DFT results

AgMo3O6(PO4)2 (P21/m) | r2SCAN+U shifted to the HSE06 gap | refractive index at long wavelengths 2.14 | electronic permittivity 4.58 | refractive index at 589 nm 2.34 | birefringence at long wavelengths 0.183 | birefringence at 589 nm 0.389 | onset of direct absorption at 1 per μm 2.35 eV
SnSeS (P6<sub>3</sub>mc) | r2SCAN+rVV10 shifted to the HSE06 gap | refractive index at long wavelengths 2.86 | electronic permittivity 8.18 | refractive index at 589 nm 3.31 | birefringence at long wavelengths 0.102 | birefringence at 589 nm 0.075 | onset of direct absorption at 1 per μm 2.14 eV
RbBaYCl<sub>6</sub> (P-31c) | r2SCAN+rVV10 shifted to the HSE06 gap | refractive index at long wavelengths 1.62 | electronic permittivity 2.63 | refractive index at 589 nm 1.64 | birefringence at long wavelengths 0.027 | birefringence at 589 nm 0.029 | Abbe number 44
Ba<sub>3</sub>(SeO<sub>3</sub>)<sub>2</sub>Br<sub>2</sub> (C2/c) | r2SCAN shifted to the HSE06 gap | refractive index at long wavelengths 1.79 | electronic permittivity 3.22 | refractive index at 589 nm 1.82 | birefringence at long wavelengths 0.097 | birefringence at 589 nm 0.104 | Abbe number 40
Ba2SrBi6Ta6O27 (Immm) | r2SCAN shifted to the HSE06 gap | refractive index at long wavelengths 2.25 | electronic permittivity 5.06 | refractive index at 589 nm 2.32 | birefringence at long wavelengths 0.051 | birefringence at 589 nm 0.055 | Abbe number 26
C<sub>14</sub>H<sub>30</sub>N<sub>8</sub>O<sub>4</sub>Pt (P-1) | r2SCAN+rVV10 shifted to the HSE06 gap | refractive index at long wavelengths 1.79 | electronic permittivity 3.21 | refractive index at 589 nm 1.85 | birefringence at long wavelengths 0.407 | birefringence at 589 nm 0.510 | Abbe number 15
SrPdTe (I4<sub>1</sub>md) | r2SCAN+rVV10 shifted to the HSE06 gap | refractive index at long wavelengths 3.19 | electronic permittivity 10.2 | refractive index at 589 nm 4.06 | birefringence at long wavelengths 0.319 | birefringence at 589 nm 0.755 | onset of direct absorption at 1 per μm 1.30 eV
C4H10CoKN2O7 (P2/c) | r2SCAN+U+rVV10 shifted to the HSE06 gap | refractive index at long wavelengths 1.61 | electronic permittivity 2.60 | refractive index at 589 nm 1.64 | birefringence at long wavelengths 0.108 | birefringence at 589 nm 0.122 | Abbe number 40